Simulation summary

With r²SCAN+rVV10, we obtain for Sc<sub>4</sub>O<sub>4</sub>Se<sub>3</sub> (Amm2) a net magnetization of 0.00 Bohr magnetons per atom.

With r2SCAN meta-GGA, we obtain for Rb<sub>2</sub>PdRh<sub>2</sub>S<sub>4</sub> (Fmmm) a net magnetization of 0.00 Bohr magnetons per atom.

With r2SCAN meta-GGA, we obtain for YRh<sub>4</sub>O<sub>8</sub> (R-3m) a net magnetization of 0.08 Bohr magnetons per atom.

Calculations on ordered Hf<sub>0.5</sub>Zr<sub>0.5</sub>Cr<sub>3</sub>N<sub>4</sub> (Fmmm) (on the lattice of HfZrTi6N8) with OFR2 yield a net magnetization of 1.07 Bohr magnetons per atom.

Calculations on Cu<sub>3</sub>NpCl<sub>8</sub> (P-1) with r²SCAN+rVV10 yield a net magnetization of 0.17 Bohr magnetons per atom.

Calculations on Ba<sub>2</sub>GaAmSe<sub>5</sub> (P-1) with r²SCAN+rVV10 yield a net magnetization of 0.67 Bohr magnetons per atom.

Calculations on PbUF<sub>6</sub> (Fm-3m) with r²SCAN+U yield a net magnetization of 0.25 Bohr magnetons per atom.

Calculations on Na<sub>3</sub>SbSeS<sub>3</sub> (R3c) with r²SCAN+rVV10 yield a net magnetization of 0.00 Bohr magnetons per atom.